Calculated properties

When O2TeY2 (I4/mmm) is calculated with DFT-PBEsol, the unit cell volume is 186.1 Å³, the number of formula units Z is 2 and the volume per atom is 18.61 Å³.
We ran SevenNet-l3i5 (machine-learned potential) on CuRh4Sb3Sr2 (P-4m2) and found that its unit cell volume is 213.9 Å³, its number of formula units Z is 1 and its volume per atom is 21.39 Å³.
When MoN (P63/mmc) is calculated with DFT-r2SCAN, the unit cell volume is 79.90 Å³ and the number of formula units Z is 4.
When α-Bi2Mg3 (P-3m1) is calculated with PET-OMat-S (machine-learned potential), the unit cell volume is 143.3 Å³, the number of formula units Z is 1 and the volume per atom is 28.66 Å³.
When Bi2O2S3Sr2 (C2/m) is calculated with DFT-PBEsol, the unit-cell volume is 398.8 Å³, the number of atoms in the cell is 18 and the volume per atom is 22.15 Å³.
When ScPO4 (I-4) is calculated with DFT-PBE, the cell volume V (12 atoms) is 265.1 Å³.
When NiO3Sn (R-3) is calculated with r2SCAN+U+rVV10, the unit-cell volume (hexagonal axes, 30 atoms) is 331.8 Å³.
We ran MS-B86bl on Co4PtNi (P-6m2) and found that its volume of the conventional unit cell is 69.82 Å³, its number of atoms in the cell is 6 and its volume per atom is 11.64 Å³.
We ran r2SCAN+rVV10 on N3SrW (P2_1/c) and found that its unit cell volume is 328.4 Å³, its number of formula units Z is 4 and its volume per atom is 16.42 Å³.
We ran MACE-MPA-0 (machine-learned potential) on GaS2Se4Y3 (P1) and found that its unit-cell volume is 507.5 Å³ and its number of atoms in the cell is 20.
We ran DFT-r2SCAN on orthorhombic perovskite InLaO3 and found that its unit-cell volume (Z = 4) is 282.1 Å³.
We ran r2SCAN+rVV10 on InAsO4 (Pbcn) and found that its unit cell volume (24 atoms) is 262.3 Å³.
We ran DFT-PBE on CNTi2 (P4/mmm) and found that its conventional cell volume (4 atoms) is 39.34 Å³.
When CuO3Si (Pmma) is calculated with PET-OMat-S+D3(BJ) (machine-learned potential) (remark: not the ground state), the cell volume is 116.0 Å³ and the number of atoms in the cell is 10.
When AgGaSe3Zn (Cm) is calculated with DFT-HSE06, the volume of the unit cell is 294.0 Å³, the number of formula units Z is 2 and the volume per atom is 24.50 Å³.
When Mo2As3 (C2/m) is calculated with DFT-r2SCAN, the unit cell volume is 348.8 Å³ and the number of atoms in the cell is 20.